Computed values

Crystal	Space group	System	Functional	Remark	Result
anatase (TiO<sub>2</sub>)	-	H<sub>i</sub>–V<sub>Ti</sub> center	HSE06	the host may rearrange around v_Ti–H_i(+1); the host may rearrange around v_Ti(0)	pairing energy (Fermi level at the host's own trapped hole's level, positive = bound) 0.82 eV
monoclinic ZrO<sub>2</sub>	P2<sub>1</sub>/c, monoclinic	F<sub>i</sub>–La<sub>Zr</sub> center	HSE06	F_i can rearrange into a lower defect	pairing energy ((La<sub>Zr</sub>-F<sub>i</sub>)<sup>2-</sup> formed from La<sub>Zr</sub><sup>-</sup> + F<sub>i</sub><sup>-</sup>, positive = bound) 0.49 eV
ordered Hf<sub>0.5</sub>Zr<sub>0.5</sub>O<sub>2</sub>	Pc, monoclinic	V<sub>O</sub>–Ta<sub>Hf</sub> center, an ordered alloy	r2SCAN	some electrons of Ta_Hf–v_O(-5) may be the host's own; Ta_Hf–v_O(-5) may not be converged; some electrons of Ta_Hf(-3) may be the host's own	pairing energy ((Ta<sub>Hf</sub>-V<sub>O</sub>)<sup>5-</sup> formed from Ta<sub>Hf</sub><sup>3-</sup> + V<sub>O</sub><sup>2-</sup>, positive = bound) 0.58 eV
Cu<sub>2</sub>O	Pn-3m, cubic	H<sub>i</sub>–Zn<sub>Cu</sub> center	HSE06	-	pairing energy (E<sub>F</sub> at the VBM, positive = bound) -0.33 eV; pairing energy (E<sub>F</sub> at midgap, positive = bound) 0.70 eV; pairing energy (neutral pair from neutral constituents, positive = bound) 1.06 eV
bixbyite In2O3	Ia-3	Mo on In's site next to interstitial H	PBE0	-	pairing energy ((Mo<sub>In</sub>-H<sub>i</sub>)<sup>4+</sup> formed from Mo<sub>In</sub><sup>3+</sup> + H<sub>i</sub><sup>+</sup>, positive = bound) -0.84 eV; pairing energy ((Mo<sub>In</sub>-H<sub>i</sub>)<sup>3+</sup> formed from Mo<sub>In</sub><sup>2+</sup> + H<sub>i</sub><sup>+</sup>, positive = bound) -0.58 eV; pairing energy ((Mo<sub>In</sub>-H<sub>i</sub>)<sup>2+</sup> formed from Mo<sub>In</sub><sup>+</sup> + H<sub>i</sub><sup>+</sup>, positive = bound) -0.26 eV
α-BeO	-	V<sub>Be</sub>–B<sub>Be</sub> center	HSE06	some electrons of B_Be–v_Be(-5) may be the host's own; B_Be–v_Be(-5) may not be converged	pairing energy ((B<sub>Be</sub>-V<sub>Be</sub>)<sup>5-</sup> formed from B<sub>Be</sub><sup>3-</sup> + V<sub>Be</sub><sup>2-</sup>, positive = bound) -1.97 eV
zircon (ZrSiO<sub>4</sub>)	-	P<sub>Si</sub>–F<sub>O</sub> center	HSE06	-	pairing energy (E<sub>F</sub> at the VBM, positive = bound) -1.16 eV; pairing energy (E<sub>F</sub> at midgap, positive = bound) -1.16 eV; pairing energy (neutral pair from neutral constituents, positive = bound) 2.86 eV
diamond-cubic Ge	Fd-3m	Si on Ge's site next to interstitial Li	r2SCAN	-	pairing energy ((Si<sub>Ge</sub>-Li<sub>i</sub>)<sup>+</sup> formed from Si<sub>Ge</sub><sup>0</sup> + Li<sub>i</sub><sup>+</sup>, positive = bound) -0.02 eV
α-quartz SiO2	P3221	B on Si's site next to B on Si's site	r2SCAN	the host may rearrange around B_Si–B_Si(0)	pairing energy ((B<sub>Si</sub>-B<sub>Si</sub>)<sup>0</sup> formed from B<sub>Si</sub><sup>0</sup> + B<sub>Si</sub><sup>0</sup>, positive = bound) 1.63 eV
rutile GeO<sub>2</sub>	-	Si<sub>Ge</sub>–As<sub>Ge</sub> center	r2SCAN	-	pairing energy ((As<sub>Ge</sub>-Si<sub>Ge</sub>)<sup>+</sup> formed from As<sub>Ge</sub><sup>+</sup> + Si<sub>Ge</sub><sup>0</sup>, positive = bound) 0.02 eV; pairing energy ((As<sub>Ge</sub>-Si<sub>Ge</sub>)<sup>-</sup> formed from As<sub>Ge</sub><sup>-</sup> + Si<sub>Ge</sub><sup>0</sup>, positive = bound) 0.22 eV
cubic Y<sub>2</sub>O<sub>3</sub>	Ia-3, cubic	Si<sub>Y</sub>–Ge<sub>Y</sub> center	HSE06	-	pairing energy (E<sub>F</sub> at midgap, positive = bound) 0.54 eV; pairing energy (neutral pair from neutral constituents, positive = bound) 3.13 eV
monoclinic HfO2	P21/c	N on O's site next to Nb on Hf's site	r2SCAN	-	pairing energy ((N<sub>O</sub>-Nb<sub>Hf</sub>)<sup>5+</sup> formed from N<sub>O</sub><sup>4+</sup> + Nb<sub>Hf</sub><sup>+</sup>, positive = bound) -0.80 eV; pairing energy ((N<sub>O</sub>-Nb<sub>Hf</sub>)<sup>3+</sup> formed from N<sub>O</sub><sup>2+</sup> + Nb<sub>Hf</sub><sup>+</sup>, positive = bound) -0.39 eV; pairing energy ((N<sub>O</sub>-Nb<sub>Hf</sub>)<sup>0</sup> formed from N<sub>O</sub><sup>-</sup> + Nb<sub>Hf</sub><sup>+</sup>, positive = bound) 0.70 eV; pairing energy ((N<sub>O</sub>-Nb<sub>Hf</sub>)<sup>-</sup> formed from N<sub>O</sub><sup>-</sup> + Nb<sub>Hf</sub><sup>0</sup>, positive = bound) 0.16 eV; pairing energy ((N<sub>O</sub>-Nb<sub>Hf</sub>)<sup>2-</sup> formed from N<sub>O</sub><sup>-</sup> + Nb<sub>Hf</sub><sup>-</sup>, positive = bound) -0.21 eV
corundum (Al<sub>2</sub>O<sub>3</sub>)	-	V<sub>O</sub>–Cl<sub>O</sub> center	HSE06	the host may rearrange around Cl_O–v_O(-2); a lower state of Cl_O–v_O(-2) may be missing; the host may rearrange around Cl_O(-1)	pairing energy (E<sub>F</sub> at the CBM, positive = bound) 1.87 eV
ZnTe	F-43m	vacancy of Te next to a vacancy of Te	HSE06	v_Te–v_Te can rearrange into a lower defect; v_Te can rearrange into a lower defect	pairing energy ((V<sub>Te</sub>-V<sub>Te</sub>)<sup>4+</sup> formed from V<sub>Te</sub><sup>2+</sup> + V<sub>Te</sub><sup>2+</sup>, positive = bound) -1.28 eV; pairing energy ((V<sub>Te</sub>-V<sub>Te</sub>)<sup>2+</sup> formed from V<sub>Te</sub><sup>0</sup> + V<sub>Te</sub><sup>2+</sup>, positive = bound) 0.53 eV; pairing energy ((V<sub>Te</sub>-V<sub>Te</sub>)<sup>0</sup> formed from V<sub>Te</sub><sup>0</sup> + V<sub>Te</sub><sup>0</sup>, positive = bound) 0.55 eV
AlN	-	V<sub>N</sub>–Hf<sub>Al</sub> center	HSE06	-	pairing energy (E<sub>F</sub> at the VBM, positive = bound) -1.65 eV; pairing energy (E<sub>F</sub> at midgap, positive = bound) -0.36 eV; pairing energy (E<sub>F</sub> at the CBM, positive = bound) 3.52 eV; pairing energy (neutral pair from neutral constituents, positive = bound) 2.65 eV
2H-WSe<sub>2</sub>	P6<sub>3</sub>/mmc, hexagonal	V<sub>Se</sub>–Nb<sub>W</sub> center	r2SCAN	-	pairing energy ((Nb<sub>W</sub>-V<sub>Se</sub>)<sup>-</sup> formed from Nb<sub>W</sub><sup>-</sup> + V<sub>Se</sub><sup>0</sup>, positive = bound) 0.07 eV